According to HSE06, Na₂SrSnBr₆ (sodium strontium tin bromide) (space group R3, rhombohedral) has a min. optical phonon freq. at Γ (imag. as negative) of 46.98 cm⁻¹. At the r2SCAN level, SrPdIrO₆ (strontium palladium iridium oxide) (space group P3̄1c, trigonal) shows a √⟨u²⟩ per Cartesian component for Sr at 298 K of 0.089 angstrom, a √⟨u²⟩ per Cartesian component for Pd at 298 K of 0.070 angstrom, a √⟨u²⟩ per Cartesian component for Ir at 298 K of 0.070 angstrom and a √⟨u²⟩ per Cartesian component for O at 298 K of 0.095 angstrom. At the r2SCAN level, intermetallic Lu₂Ni₂Al (space group Immm, orthorhombic) shows a Re ε_r at 633 nm wavelength of -3.3 and an imaginary part of the dielectric function at 633 nm of 17. According to r²SCAN+rVV10, C₉H₁₀N₃O₉Sm (space group P1̄, triclinic) has a second-order elastic constant C11 of 49.9 GPa, a second-order elastic constant C12 of 24.8 GPa, a second-order elastic constant C13 of 23.0 GPa, a second-order elastic constant C22 of 31.2 GPa, a second-order elastic constant C23 of 20.4 GPa and a second-order elastic constant C33 of 37.7 GPa. According to r2SCAN, Rb₂SrV₄O₁₂ (rubidium strontium vanadium oxide) (space group P4/nbm, tetragonal) has a VB1–VB2 splitting of 0.00 eV. At the r2SCAN level, the (101̄1) surface plane of ZnGeAsP (space group R3m, rhombohedral) (terminated by As over Ge) shows a workfunction of 5.19 eV. At the HSE06 level, intermetallic ScPdGa₅ (space group P4/mmm, tetragonal) shows a DOS near E_F (about ±0.2 eV) of 0.325 states/eV per atom. According to r²SCAN+rVV10 on a learned potential's paths, Ag diffusing interstitially in AgGaTe₂ (silver gallium telluride) (space group I4̄2d, tetragonal) (ion charge: 1, path: the easiest) has an E_m of 0.13 eV. According to HSE06, NiCoV₄O₁₂ (nickel cobalt vanadium oxide) (space group P1, triclinic) has a largest magnitude of the magnetisation integrated over one Co-centred atomic sphere of 2.60 μB and a largest magnitude of the magnetisation integrated over one Ni-centred atomic sphere of 1.71 μB. At the HSE06 level, SrCuIn₂Ge (strontium copper indium germanide) (space group I4mm, tetragonal) (fixed SrAuIn₂Ge cell) shows a min. optical phonon freq. at Γ (imag. as negative) of 74.44 cm⁻¹. At the r²SCAN+rVV10 level, SrPaCl6 (space group R-3) shows a saturation magnetisation μ_0M_s of 0.048 T. Experimentally, TiMgO3 (R-3) has a thermal conductivity of 7.53 W/(m K) (commercial dielectric ceramic grade) and a thermal conductivity of 6.7 W/(m K) (ceramic, 298 K, 1.7% porosity). According to PBEsol, geikielite (TiMgO₃) (space group R3̄, rhombohedral) has a min. optical phonon freq. at Γ (imag. as negative) of 223.5 cm⁻¹, an average lattice thermal conductivity at 300 K of 11.11 W m-1 K-1, a phonon thermal conductivity κ_ph in the plane normal to c at 300 K of 11.53 W m-1 K-1, a lattice thermal conductivity κ_L along c at 300 K of 10.27 W m-1 K-1 and a mean κ_lat of the monoisotopic crystal at T = 300 K of 11.21 W m-1 K-1. At the WC level, La₃YLu₄O₁₂ (lanthanum yttrium lutetium oxide) (space group Pm, monoclinic) (remark: doubtful: it includes the strain energy of another functional's geometry) shows a formation energy per atom of -3.65 eV per atom. According to EAM (force field), intermetallic TiNi₄Au (space group F4̄3m, cubic) has an incompressibility of 150 GPa. At the r2SCAN level, intermetallic Rh₂ZnGa₂ (space group P4/mbm, tetragonal) shows a gallium electric field gradient (V_zz) of -5.77 ×10²¹ V/m², a Ga quadrupolar asymmetry parameter η_Q of 0.46, a magnitude of the Ga quadrupole coupling constant of 23.8 MHz and a position of the highest-frequency peak in the gallium NQR spectrum of 12.3 MHz. According to r2SCAN, intermetallic Tm₆Co₂Ga (space group Immm, orthorhombic) has a total mag. moment w/o 4f contribution of 0.00 μB per formula unit. According to r²SCAN and r²SCAN+rVV10, Te₂Se (space group R3m, rhombohedral) (remark: signs depend on the cell's orientation) has a linear electrooptic coefficient r22 (electronic only) of -0.29 pm/V, a linear electrooptic coefficient r33 (electronic only) of -6.25 pm/V, a linear electrooptic coefficient r51 (electronic only) of -0.78 pm/V and a linear electrooptic coefficient r13 (electronic only) of -0.38 pm/V. According to r2SCAN, Ga₂AlN₃ (gallium aluminum nitride) (space group I4̄m2, tetragonal) (at p = 5 GPa) has an average volume per atom of 10.8 A^3/atom. According to r²SCAN+SOC, hole carriers in Ca₂SiB₂O₇ (space group P4̄2₁m, tetragonal) (remark: The holes are so heavy that they may hop rather than move in bands, which the calculation assumes) has a largest ratio of power factor to scattering time at 300 K of 17 ×10¹⁰ W/(m K² s), a largest ratio of power factor to scattering time at 600 K of 17 ×10¹⁰ W/(m K² s) and a largest ratio of power factor to scattering time at 900 K of 17 ×10¹⁰ W/(m K² s). At the r²SCAN+rVV10 level, Rb2HgPdBr6 (space group I4/mmm) shows a formation energy per atom of -1.09 eV per atom. According to r²SCAN+DMFT at 600 K with a fixed double counting, V₃Ga₂N (vanadium gallium nitride) (space group P4₁32, cubic) has a smaller of the magnetic-ion shares of the valence and conduction band edge states in DMFT, taken as 0 when no gap exists or a wide band sets it of 0.00 %. According to r²SCAN+rVV10, LiAgThTe₃ (lithium silver thorium telluride) (space group Cmcm, orthorhombic) has a hull distance of 45 meV/atom, an E_coh of 4.10 eV per atom, a ρ of 6.71 g/cm³ and a formation energy E_f calculated with spin–orbit coupling (SOC) of -0.988 eV per atom. According to r2SCAN, intermetallic Sc₃Cu₂Zn₃ (space group P6̄2m, hexagonal) has a Re ε_r at 633 nm wavelength of -5.9 and an imaginary part of the dielectric function at 633 nm of 15. At the r2SCAN level, Fr2NaRhF6 (space group Fm-3m) shows a theoretical E_gap of 2.51 eV.